First-principles data

According to r2SCAN+rVV10 with HSE06 band edges, an Ag2BaGeS4(001)/Ba2SnO4(001) stack has a valence offset (film less substrate) of 1.09 eV and a conduction offset (film less substrate) of -1.71 eV.
At the r2SCAN+rVV10 with HSE06 band edges level, a MgF2(100)/BaGeF6(11-20) stack shows a valence offset (film less substrate) of 0.25 eV and a conduction offset (film less substrate) of 1.33 eV.